Calculations on Ti3MoSi4 (space group Pmmm, orthorhombic) with PET-MAD-S 1.6 (machine-learned potential) yield a unit cell volume of 115.5 Å³ and a number of atoms in the cell of 8. Calculations on Pd4NiAgSn2 (space group Pmmm, orthorhombic) with r²SCAN yield a unit cell volume (Z = 1) of 126.7 Å³ and a volume per atom of 15.84 Å³. With MACE-MPA-0 (machine-learned potential), we obtain for BaYB2O6 (space group R-3) a unit cell volume (hexagonal axes, Z = 3) of 448.2 Å³. Calculations on Cu5As2 (space group Ibam, orthorhombic) with r²SCAN yield a unit cell volume (28 atoms) of 376.0 Å³. With GGA-PBEsol, we obtain for TaAg4 (space group I4/m, tetragonal) a unit cell volume (Z = 2) of 166.5 Å³. Calculations on K2LiSbBr6 (space group R-3) with r²SCAN+rVV10 yield a unit cell volume (hexagonal axes) of 930.0 Å³ and a number of atoms in the cell of 30. Calculations on Ta4VPd (space group Amm2) with GGA-PBEsol yield a unit cell volume of 196.1 Å³ and a number of formula units Z of 2. With r²SCAN, we obtain for CaRh2Sn (space group Fm-3m) a unit cell volume (Z = 4) of 279.5 Å³. Calculations on Sr6La2Al5Ta3O24 (space group R-3m, rhombohedral) with r²SCAN yield a unit cell volume (hexagonal axes, Z = 3) of 1390 Å³. With GGA-PBEsol, we obtain for Mg3S2Te (space group P63mc, hexagonal) a unit cell volume of 308.5 Å³ and a number of formula units Z of 2. With r²SCAN, we obtain for TaV5C3 (space group C2/m, monoclinic) a unit cell volume (Z = 4) of 416.9 Å³. With GGA-PBE, we obtain for ScAlN2 (space group R-3m, rhombohedral) a unit cell volume (hexagonal axes) of 119.7 Å³ and a number of formula units Z of 3. Calculations on Bi2STeBr2 (space group P3m1) with optB88-vdW yield a unit cell volume of 197.5 Å³ and a number of formula units Z of 1. With r²SCAN, we obtain for Ge5SnN8 (space group R-3m, rhombohedral) a unit cell volume (hexagonal axes) of 439.2 Å³ and a number of formula units Z of 3. With MACE-MPA-0 (machine-learned potential), we obtain for Ba3Au2O6 (space group I4/mmm, tetragonal) a unit cell volume of 386.4 Å³, a number of formula units Z of 2 and a volume per atom of 17.57 Å³. Calculations on Rb2IBr (space group P4/mmm, tetragonal) with SevenNet-0 (machine-learned potential) yield a unit cell volume of 163.8 Å³, a number of atoms in the cell of 4 and a volume per atom of 40.95 Å³. Calculations on LaGaSb2 (space group C2221, orthorhombic) with r²SCAN yield a unit cell volume of 447.4 Å³, a number of atoms in the cell of 16 and a volume per atom of 27.96 Å³. With GGA-PBEsol, we obtain for MgCu2-type CaAl2 a unit cell volume (Z = 8) of 502.3 Å³ and a volume per atom of 20.93 Å³. With optB88-vdW, we obtain for europium hexaboride (space group Pm-3m, cubic) a unit cell volume of 71.54 Å³, a number of formula units Z of 1 and a volume per atom of 10.22 Å³. Calculations on Y3ZnN (space group Pnma) with r²SCAN yield a unit cell volume (20 atoms) of 425.2 Å³. With LDA, we obtain for Ni11AuSn4Te8 (space group P63/mmc, hexagonal) a unit cell volume (48 atoms) of 885.6 Å³ and a volume per atom of 18.45 Å³. With r²SCAN+D4, we obtain for GeSF2 (space group I-4m2, tetragonal) a unit cell volume (16 atoms) of 277.3 Å³ and a volume per atom of 17.33 Å³. Calculations on CaCdSn (space group P63mc, hexagonal) with GGA-PBE yield a unit cell volume (6 atoms) of 162.3 Å³. Calculations on Na3As-type rubidium antimonide with r²SCAN yield a unit cell volume (Z = 2) of 394.6 Å³ and a volume per atom of 49.33 Å³. With r²SCAN+rVV10, we obtain for MgCu5 (space group R32, rhombohedral) a unit cell volume (hexagonal axes, 18 atoms) of 220.2 Å³. With r²SCAN, we obtain for Ir2Au (space group Fd-3m, cubic) a unit cell volume (Z = 8) of 395.5 Å³. Calculations on PtGeSe3 (space group C2/m, monoclinic) with r²SCAN+rVV10 yield a unit cell volume of 493.8 Å³ and a number of atoms in the cell of 20. Calculations on SrCaZr3O8 (space group Cm, monoclinic) with r²SCAN+rVV10 yield a unit cell volume (Z = 2) of 382.0 Å³. With r²SCAN+rVV10, we obtain for BaCaTe2 (space group P63/mmc, hexagonal) a unit cell volume (8 atoms) of 296.6 Å³. Calculations on Cu2MgSiSe2Te2 (space group C2, monoclinic) with r²SCAN yield a unit cell volume of 395.9 Å³ and a number of formula units Z of 2. With r²SCAN, we obtain for Zn2AlGe2As5 (space group C2, monoclinic) a unit cell volume (Z = 2) of 452.6 Å³. With MACE-MPA-0 (machine-learned potential), we obtain for Tl2Ag2SeS (space group I-4m2, tetragonal) a unit cell volume of 1227 Å³, a number of formula units Z of 8 and a volume per atom of 25.57 Å³.